Simulation summary

Q: What does r2SCAN with HSE06 band edges give for Mn on Sc's site in BaAgScS3 (Pnma)?
A: The unpaired-electron count n$_{unp}$ at a net charge of 0 is 4 and the unpaired-electron count n$_{unp}$ at a net charge of -1 is 5.

Q: What does DFT-r2SCAN give for WMg$_{4}$Te$_{3}$O$_{16}$ (C2, monoclinic) (-2% (001) biaxial strain) (remark: doubtful)?
A: The hole effective mass (harmonic mean over directions) is 5.771 m_e.

Task: estimate the DFT-PBEsol result for Nb$_{2}$CAs MAX phase.
Answer: elastic tensor component C$_{33}$ 355 GPa, elastic tensor component C$_{44}$ 181 GPa and elastic tensor component C$_{66}$ 118 GPa

Task: estimate the r2SCAN+rVV10 result for FrPH (P1).
Answer: average Bader charge of Fr 0.78 e, average Bader charge of P -0.20 e and average Bader charge of H -0.58 e

Task: estimate the DFT-HSE06 result for TlNO$_{3}$ (thallium mononitrate) (R3m, rhombohedral).
Answer: calculated minimum direct band gap 4.947 eV

Task: estimate the DFT-r2SCAN result for Sc$_{3}$AgRb$_{2}$F$_{12}$ (R-3m, rhombohedral).
Answer: CBM effective mass 0.75 m_e

Task: estimate the DFT-HSE06 result for the (1 3 1) surface of alpha-iron tetraphosphide (P2$_{1}$/c, monoclinic) (7 P termination above 5 P, from the bulk band edges).
Answer: surface ionization potential (IP) 5.81 eV

Q: What does r2SCAN+SOC give for V2Pt9Ag (P4/mmm)?
A: The V orbital moment for magnetization along the c axis is 0.063 μB and the orbital moment per V atom (M ∥ a) is 0.053 μB.